First-principles data

## TcRh [Pmma], spin-orbit: if heavy
linear response in r2SCAN results
electron-phonon coupling parameter λel-ph: 0.35

## V2RuSi [Ama2]
linear response in PBEsol results
electron-phonon coupling parameter λel-ph: 0.37

## Zr6PdZn [I4/mmm]
linear response in PBEsol results
electron-phonon coupling parameter λel-ph: 0.51